Simulation summary

Formula, Space group, System, Theory, Remark, Result
barium metaniobate, Pbam, temperature: 300, Boltzmann equation in the hybrid HSE06, -, "average lattice thermal conductivity at 300 K from the Boltzmann transport equation (HSE06) 3.26 W/m-K; HSE06 Boltzmann-transport lattice thermal conductivity κl along the poorest-conducting direction at 300 K 1.56 W/m-K; max/min LTC anisotropy at 300 K (DFT-HSE06 + BTE) 4.04; mode-averaged relative phonon linewidth ⟨Γ/ω⟩ (HSE06 + BTE, 300 K) 4.58 %; ratio of coherences' conductivity κC to total lattice thermal conductivity at 300 K (Boltzmann equation, HSE06) 20.50 %"
dinickel orthosilicate spinel, -, temperature: 300, Boltzmann equation in the hybrid HSE06, without scattering by spins, average lattice thermal conductivity at 300 K from the Boltzmann transport equation (HSE06) 25.83 W/m-K; HSE06 Boltzmann-transport lattice thermal conductivity κl along the poorest-conducting direction at 300 K 25.83 W/m-K; max/min LTC anisotropy at 300 K (DFT-HSE06 + BTE) 1.00
Ga2Ti2O7, C2/m, temperature: 300, Boltzmann equation in the hybrid HSE06, -, "average lattice thermal conductivity at 300 K from the Boltzmann transport equation (HSE06) 5.91 W/m-K; lowest principal lattice thermal conductivity κ_lat at T = 300 K with the HSE06 hybrid functional 2.75 W/m-K; κ_lat anisotropy (most conductive over least conductive direction) at T = 300 K in HSE06 3.8; mean fractional phonon linewidth ⟨Γ/ω⟩ at T = 300 K from HSE06 3.9 %; ratio of coherences' conductivity κC to total lattice thermal conductivity at 300 K (Boltzmann equation, HSE06) 11.88 %"
Y3GaO6, Cmc21, temperature: 300, Boltzmann equation in the hybrid HSE06, -, "average lattice thermal conductivity at 300 K from the Boltzmann transport equation (HSE06) 4.79 W/m-K; HSE06 Boltzmann-transport lattice thermal conductivity κl along the poorest-conducting direction at 300 K 3.50 W/m-K; max/min LTC anisotropy at 300 K (DFT-HSE06 + BTE) 1.78; mode-averaged relative phonon linewidth ⟨Γ/ω⟩ (HSE06 + BTE, 300 K) 2.00 %; ratio of coherences' conductivity κC to total lattice thermal conductivity at 300 K (Boltzmann equation, HSE06) 9.60 %"